r²SCAN run on hexagonal Sc2WB6 (No. 191) finished: energy above the convex hull = 39 meV/atom, cohesive energy = 6.72 eV atom⁻¹, total density of states (TDOS) at E_F = 0.11 per eV per atom, unenhanced Sommerfeld coefficient γ = 2.25 mJ/(mol K²), mass density = 6.73 g cm⁻³, SOC-corrected formation energy = -0.806 eV atom⁻¹
r²SCAN run on monoclinic K2Mg(SO4)2·6H2O (No. 14) finished: heat capacity C_v at 50 K = 96 J/(mol K), heat capacity C_v at 100 K = 195 J/(mol K), heat capacity C_v at 200 K = 322 J/(mol K), heat capacity C_v at 298 K = 409 J/(mol K), heat capacity C_v at 600 K = 558 J/(mol K), heat capacity C_v at 1000 K = 639 J/(mol K) [experimental value: heat capacity 106 cal/(mol K) for K2Mg(SO4)2(H2O)6 (292 to 323 K, mean over the temperature range)]
r²SCAN run on Hf4ZnInN2 (P-6m2) finished: energy above the convex hull = 41 meV/atom, cohesive energy = 5.96 eV atom⁻¹, total density of states (TDOS) at E_F = 0.31 per eV per atom, unenhanced Sommerfeld coefficient γ = 5.92 mJ/(mol K²), mass density = 11.88 g cm⁻³, SOC-corrected formation energy = -1.095 eV atom⁻¹
r²SCAN run on monoclinic Mg2CuAuAs2 (No. 6) finished: energy above the convex hull = 61 meV/atom, cohesive energy = 3.16 eV atom⁻¹, total density of states (TDOS) at E_F = 0.03 per eV per atom, unenhanced Sommerfeld coefficient γ = 0.36 mJ/(mol K²), mass density = 6.86 g cm⁻³, SOC-corrected formation energy = -0.417 eV atom⁻¹
r²SCAN run on hexagonal W2AlB (No. 194) finished: energy above the convex hull = 123 meV/atom, cohesive energy = 6.57 eV atom⁻¹, total density of states (TDOS) at E_F = 0.52 per eV per atom, unenhanced Sommerfeld coefficient γ = 4.92 mJ/(mol K²), mass density = 12.42 g cm⁻³, SOC-corrected formation energy = -0.124 eV atom⁻¹
r²SCAN run on La2RhPtZn4 (Amm2) finished: energy above the convex hull = 27 meV/atom, cohesive energy = 3.79 eV atom⁻¹, total density of states (TDOS) at E_F = 0.45 per eV per atom, unenhanced Sommerfeld coefficient γ = 8.56 mJ/(mol K²), mass density = 8.72 g cm⁻³, SOC-corrected formation energy = -0.674 eV atom⁻¹
r²SCAN run on monoclinic Pt6AgB3 (No. 8) finished: energy above the convex hull = 56 meV/atom, cohesive energy = 5.75 eV atom⁻¹, total density of states (TDOS) at E_F = 0.32 per eV per atom, unenhanced Sommerfeld coefficient γ = 7.5 mJ/(mol K²), mass density = 15.7 g cm⁻³, SOC-corrected formation energy = -0.166 eV atom⁻¹
r2SCAN+rVV10 run on non-crystalline W–Pb–Te–O (13.2 at.% W, 11.8 at.% Pb, 7.9 at.% Te and 67.1 at.% O) (remark: a learned potential made the glass) finished: vibrational contribution to the entropy at 300 K = 3.16 k_B per atom, zero-point vibrational energy = 63.0 meV/atom
r2SCAN+U, quasi-harmonic to first order, at constant pressure, with the electrons' part, if any run on rhombohedral FeCrO3 (No. 161) finished: heat capacity at constant pressure at 300 K (r2SCAN+U) = 93.0 J/(mol K)
r2SCAN+rVV10 run on tetragonal K4U3S10 (No. 107) finished: energy above the convex hull = 51 meV/atom, cohesive energy = 4.61 eV atom⁻¹, total density of states (TDOS) at E_F = 0.35 per eV per atom, unenhanced Sommerfeld coefficient γ = 13.9 mJ/(mol K²), mass density = 4.09 g cm⁻³, SOC-corrected formation energy = -1.540 eV atom⁻¹
r²SCAN run on thermessaite (K2Al(SO4)F3) finished: S_vib(50 K) = 23 J/(mol K), S_vib(100 K) = 73 J/(mol K), S_vib(200 K) = 164 J/(mol K), S_vib(298 K) = 236 J/(mol K), S_vib(600 K) = 394 J/(mol K), S_vib(1000 K) = 525 J/(mol K)
PBEsol+DMFT run on AlB2-type vanadium diboride (VB2) finished: Sommerfeld parameter γ = 3.546 mJ/(mol K²) [experimental value: Sommerfeld coefficient 4.74 mJ/(mol K²)]
r²SCAN run on tetragonal NbCoNi2 (No. 123) finished: energy above the convex hull = 50 meV/atom, cohesive energy = 5.28 eV atom⁻¹, total density of states (TDOS) at E_F = 0.15 per eV per atom, unenhanced Sommerfeld coefficient γ = 1.40 mJ/(mol K²), mass density = 9.39 g cm⁻³
PBEsol+DMFT run on rhombohedral Sc4RuPd2Zn (No. 166) finished: Sommerfeld parameter γ = 11.032 mJ/(mol K²)
r²SCAN run on tetragonal ordered Sr0.8Ca0.2O (No. 87) finished: heat capacity C_v at 50 K = 8.2 J/(mol K), heat capacity C_v at 100 K = 23.4 J/(mol K), heat capacity C_v at 200 K = 39.0 J/(mol K), heat capacity C_v at 298 K = 44.4 J/(mol K), heat capacity C_v at 600 K = 48.4 J/(mol K), heat capacity C_v at 1000 K = 49.4 J/(mol K)
r²SCAN run on monoclinic Ce2PaNp3P6 (No. 12) finished: energy above the convex hull = 2 meV/atom, cohesive energy = 5.58 eV atom⁻¹, total density of states (TDOS) at E_F = 0.61 per eV per atom, unenhanced Sommerfeld coefficient γ = 17.2 mJ/(mol K²), mass density = 8.03 g cm⁻³
r²SCAN run on orthorhombic ScRhIn2 (No. 63) finished: energy above the convex hull = 44 meV/atom, cohesive energy = 4.20 eV atom⁻¹, total density of states (TDOS) at E_F = 0.49 per eV per atom, unenhanced Sommerfeld coefficient γ = 4.64 mJ/(mol K²), mass density = 7.76 g cm⁻³
r2SCAN+rVV10 run on GeO (Pmn21) finished: heat capacity C_v at 50 K = 9.2 J/(mol K), heat capacity C_v at 100 K = 20.2 J/(mol K), heat capacity C_v at 200 K = 34.2 J/(mol K), heat capacity C_v at 298 K = 41.0 J/(mol K), heat capacity C_v at 600 K = 47.2 J/(mol K), heat capacity C_v at 1000 K = 49.0 J/(mol K)
PBEsol+DMFT run on monoclinic Hf2VSe4Te2 (No. 12), under 1.5 GPa pressure finished: Sommerfeld parameter γ = 57.726 mJ/(mol K²)
r²SCAN run on monoclinic PdAuSn4 (No. 14) finished: energy above the convex hull = 66 meV/atom, cohesive energy = 3.58 eV atom⁻¹, total density of states (TDOS) at E_F = 0.40 per eV per atom, unenhanced Sommerfeld coefficient γ = 5.64 mJ/(mol K²), mass density = 9.09 g cm⁻³, SOC-corrected formation energy = -0.157 eV atom⁻¹
r²SCAN run on rhombohedral Sr4IrO6 (No. 167) finished: heat capacity at constant pressure (T = 300 K) = 242 J/(mol K), specific heat capacity at 300 K = 0.379 J g⁻¹ K⁻¹, electronic heat capacity = 2 J/(mol K)
r²SCAN run on Ti12NiZn3 (P4/mmm) finished: energy above the convex hull = 65 meV/atom, cohesive energy = 4.17 eV atom⁻¹, total density of states (TDOS) at E_F = 0.98 per eV per atom, unenhanced Sommerfeld coefficient γ = 36.8 mJ/(mol K²), mass density = 5.44 g cm⁻³
r²SCAN run on orthorhombic Sr3LaAl3TaO12 (No. 65) finished: energy above the convex hull = 41 meV/atom, cohesive energy = 6.39 eV atom⁻¹, total density of states (TDOS) at E_F = 0.27 per eV per atom, unenhanced Sommerfeld coefficient γ = 12.8 mJ/(mol K²), mass density = 6.22 g cm⁻³, SOC-corrected formation energy = -3.288 eV atom⁻¹
PBEsol+DMFT run on Ru2GeSn (P4/mmm) finished: Sommerfeld parameter γ = 2.080 mJ/(mol K²)